Calculated properties

Sr2Bi2O2S3 (C2/m, no. 12), missing Sr atom (v_Sr), growth conditions most conducive to defect formation; r2SCAN with HSE06 band edges; defect formation energy at mid-gap: 1.64 eV
K2OsO4 (Amm2); HSE06; calculated E_gap: 2.52 eV
cadmium carbodiimide (I-42d, no. 122); PET-OMat-S (machine-learned potential); lowest q = 0 optical phonon frequency ν_opt (minus sign if imaginary): 12.17 cm^-1
Pbam Ca2SnO4(010) on Cmc21 Mg2PN3(100); r2SCAN+rVV10 with HSE06 band edges; valence band offset ΔEv (positive if lower in Mg2PN3): -2.17 eV; conduction band offset ΔEc (positive if lower in Mg2PN3): -2.84 eV
bismuth(III) iodide (P-31m, no. 162), electron trapped by its own lattice distortion; r2SCAN+rVV10; self-trapping energy EST: 0.20 eV; trap level below the conduction band edge: 0.90 eV; distortion energy E_dist: 0.70 eV; activation energy for hopping: 0.11 eV
Zr4RuAlN2 (P-6m2, no. 187); PET-MAD-S 1.6 (machine-learned potential) (remark: without LO-TO splitting); highest Γ-point phonon frequency: 476 cm^-1
KErTe2(11-20)/PtS(112) heterointerface; r2SCAN+rVV10 with HSE06 band edges (remark: 4f levels left out); valence band offset ΔEv (positive if lower in PtS): 0.474 eV; conduction band offset ΔEc (positive if lower in PtS): 0.554 eV
YPdGe (Imm2, no. 44); r²SCAN; number of 4d electrons per yttrium atom in filled states: 2.0; centre of gravity of the occupied Y 4d states with respect to the Fermi energy: -2.60 eV; number of 4d electrons per palladium atom in filled states: 9.2; centre of gravity of the occupied Pd 4d states with respect to the Fermi energy: -3.51 eV; number of 4s electrons per germanium atom in filled states: 1.4; centre of gravity of the occupied Ge 4s states with respect to the Fermi energy: -8.90 eV
C13H13NO2S (P2_1, no. 4); r2SCAN+rVV10 shifted to the HSE06 gap; direct optical absorption onset E_onset at 1 μm⁻¹: 3.29 eV; calculated absorption onset relative to the band gap: 0.00 eV; direct optical absorption onset E_onset at 10 μm⁻¹: 3.43 eV; optical absorption coefficient for vertical transitions at a wavelength of 589 nm: 0.00 per μm; theoretical maximum power conversion efficiency of a 0.5 μm thick solar cell from direct absorption: 2.3 %
NaTiVO5 (C2/c, no. 15); r²SCAN; number of 3d electrons per titanium atom in filled states: 1.9; occupied Ti 3d band center relative to the valence band maximum: -2.93 eV; number of 3d electrons per vanadium atom in filled states: 2.9; occupied V 3d band center relative to the valence band maximum: -3.44 eV; number of 2p electrons per oxygen atom in filled states: 4.8; occupied O 2p band center relative to the valence band maximum: -2.19 eV
Y2ZnPt3 (R-3m, no. 166); GGA-PBEsol; D(E) averaged from about 0.2 eV below to about 0.2 eV above EF: 0.472 states/eV per atom; G_Hill: 64.91 GPa; VRH Young's modulus: 170.9 GPa; elastic stiffness c11: 282.6 GPa; elastic stiffness c12: 87.86 GPa; elastic stiffness c13: 97.49 GPa
RbTaOCl4 (C2, no. 5); r2SCAN + SOC; spin-splitting energy ΔE (VB): 3 meV; spin splitting ΔCB: 7 meV; conduction-band spin-splitting coefficient α: 0.08 eV Å